formula & space group & system & functional & remark & result \\
\hline
ordered AlSb0.5As0.5 & I-42d, #122 & hole transport & r2SCAN + SOC & - & Seebeck coefficient α for a doping density of 1e+18/cm³ at 600 K 582 μV K⁻¹; Seebeck coefficient α for a doping density of 1e+19/cm³ at 600 K 386 μV K⁻¹; Seebeck coefficient α for a doping density of 1e+20/cm³ at 600 K 205 μV K⁻¹; Seebeck coefficient α for a doping density of 1e+21/cm³ at 600 K 82 μV K⁻¹ \\
Tl3ScF6 & Fm-3m & electrons & r2SCAN + SOC & - & peak τ-scaled power factor σS²/τ at 300 K 18 ×10¹⁰ W/(m K² s); peak τ-scaled power factor σS²/τ at 600 K 32 ×10¹⁰ W/(m K² s); peak τ-scaled power factor σS²/τ at 900 K 36 ×10¹⁰ W/(m K² s) \\
NaMgIrH4 & P21/m & - & r2SCAN shifted to the HSE06 gap & - & static refractive index n(0) 2.35; high-frequency dielectric constant 5.53; index of refraction at 589 nm 2.59; birefringence in the long-wavelength limit 0.417; birefringence Δn at 589 nm 0.654; direct absorption edge (α = 1 μm⁻¹) 2.60 eV \\
Ba4Ru2SO7 & C2/m, #12 & - & HSE & - & density of states N(E) averaged over approximately E_F ± 0.4 eV 0.216 states/eV per atom \\
GdYBiO2 & I4/mmm & random alloy & r²SCAN & - & enthalpy of mixing 0.6 meV per atom; solid-solution interaction parameter W 0.006 eV per shared site; total spin moment per atom 0.00 Bohr magnetons per atom; mass density 7.87 g cm⁻³; departure of the cell volume from Vegard's law (positive if larger) 0.2 % \\
Sc2GaSb & Cmcm & - & r²SCAN & - & enthalpy of formation -0.87 eV per atom \\
Hf2V2N3 & Imm2 & - & r²SCAN & - & electron-phonon coupling constant λ 0.898; mean free path l_e of conduction electrons at 300 K 1.585 nm \\
La2H4Po & R-3m, #166 & - & r²SCAN & - & V_zz at the La nucleus 5.57 ×10²¹ V/m²; lanthanum electric field gradient (EFG) asymmetry parameter 0.00; magnitude of the La quadrupole coupling constant 27.7 MHz; max. NQR freq. (La) 5.95 MHz; V_zz at the Po nucleus 12.5 ×10²¹ V/m²; polonium electric field gradient (EFG) asymmetry parameter 0.00 \\
BaCuGaGe2 & I-4m2, #119 & - & r²SCAN & - & V_zz at the Ba nucleus 3.76 ×10²¹ V/m²; barium electric field gradient (EFG) asymmetry parameter 0.00; magnitude of the Ba quadrupole coupling constant 21.4 MHz; max. NQR freq. (Ba) 10.7 MHz; V_zz at the Cu nucleus -1.68 ×10²¹ V/m²; copper electric field gradient (EFG) asymmetry parameter 0.00 \\
BaTm2CuO5 & Pnma, #62 & - & PBE+D3 & - & enthalpy of formation -2.82 eV per atom \\
CdGa4As4Se & R3m & - & HSE06 + SOC & - & thermopower S (undoped, a direction, 600 K) -628 μV K⁻¹; thermopower S (undoped, a direction, 900 K) -443 μV K⁻¹; intrinsic Seebeck coefficient along the c axis at 600 K -862 μV K⁻¹; intrinsic Seebeck coefficient along the c axis at 900 K -560 μV K⁻¹ \\
Y6Ga3O2 & I4/mmm, #139 & - & r2SCAN+rVV10 & - & modulus of rigidity (G) 43 GPa; E 110 GPa \\
Ca5Ga2Ge & I4/mcm, #140 & - & r²SCAN & - & logarithmic volume derivative of the magnetic moment -1.58; bulk modulus (K) 35.2 GPa \\
Co3RuAl4 & P4/mmm, #123 & - & r²SCAN & - & enthalpy of formation -0.57 eV per atom \\
Lu2NiZn & Fm-3m, #225 & - & BLYP & - & atomic volume 20.4 Å3/atom \\
MgTa2O6 & Pbcn & interstitial Ta, in the growth that favours it most & r2SCAN with HSE06 band edges & further charges may be stable & defect formation energy at the valence band maximum (q = +3) -8.59 eV; defect formation energy at the valence band maximum (q = +2) -4.19 eV; defect formation energy at the valence band maximum (q = +1) 0.38 eV; defect formation energy at the valence band maximum (q = 0) 5.18 eV \\
Co2Si(001) [Pnma]/BiVO4(010) [Pbcn] interface & - & - & r2SCAN+rVV10 & this method failed a lab check: work of separation & interface separation energy 1.37 J m⁻² \\
NbBrCl3 & C2/m, #12 & - & r2SCAN+rVV10 & - & enthalpy of formation -1.48 eV per atom \\
La3Ag5 & Fdd2, #43 & - & r²SCAN & - & mean Bader charge on lanthanum atoms 1.41 e; mean Bader charge on silver atoms -0.85 e \\
Ni3(PO4)2 & Cmce, #64 & - & r2SCAN+U shifted to the HSE06 gap & - & static refractive index n(0) 1.83; high-frequency dielectric constant 3.34; index of refraction at 589 nm 1.85; birefringence in the long-wavelength limit 0.023; birefringence Δn at 589 nm 0.024; Abbe coefficient 49 \\
ZrCrB4 & Cmmm, #65 & - & r2SCAN + SOC & - & Cr orbital magnetic moment (spin quantization axis along c) 0.000 Bohr magnetons \\
SrRu2SiGe & I4mm, #107 & - & HSE & - & atomic volume 18.7 Å3/atom \\
YCuSnS3 & P21/m, #11 & +3% biaxial strain in the (001) plane & GGA-PBEsol & - & calculated E_g^dir 1.500 eV \\
FeInO4 & I41md, #109 & - & OFR2 & - & maximum atom-resolved spin moment 2.173 Bohr magnetons \\
GaSb(110) [F-43m]/CuInTe2(110) [I-42d] junction & - & - & r2SCAN+rVV10 with HSE06 band edges & - & valence band lineup (GaSb measured from CuInTe2) 0.36 eV \\
C17H17ClN2O3 & P-1, #2 & - & HSE & - & calculated band gap 3.48 eV \\
BaGa2SiSe6 & P1, #1 & - & r²SCAN & signs depend on the cell's orientation & second-harmonic generation coefficient d11 24.3 pm/V; second-harmonic generation coefficient d23 -17.3 pm/V; second-harmonic generation coefficient d33 15.9 pm/V; second-harmonic generation coefficient d22 14.7 pm/V; second-harmonic generation coefficient d16 14.5 pm/V; second-harmonic generation coefficient d12 -12.7 pm/V \\
RbTlCdBr6 & P312, #149 & - & r2SCAN+rVV10 shifted to the HSE06 gap & - & calculated absorption edge offset above E_g 0.16 eV; direct absorption edge (α = 10 μm⁻¹) 3.18 eV; absorption coefficient at 589 nm from direct transitions 0.00 per μm; ideal PCE at 0.5 μm absorber thickness (direct transitions only) 6.8 % \\
Cs3Ge2Cl9 & P3m1, #156 & - & r2SCAN+rVV10 & - & average electron effective mass 1.50 m_e \\
SrAgSeF(001) & P4/nmm, #129 & top layer half a layer of Ag, then Se & r²SCAN & - & height of occupied surface states above the valence-band maximum (VBM) 0.48 eV; azimuthally averaged tensile surface stress -0.9 N/m \\
Y2GeO5 & C2/c, #15 & - & r²SCAN & - & ν of the strongest IR band 524 cm⁻¹; intensity of the strongest IR band 677 km/mol; total integrated IR intensity 5937 km/mol; maximum polar-mode LO frequency ω_LO 860 cm⁻¹ \\
NaAlSe2 & I-42d, #122 & - & rev-vdW-DF2 & - & hole effective mass (harmonic mean over directions) 0.582 m_e \\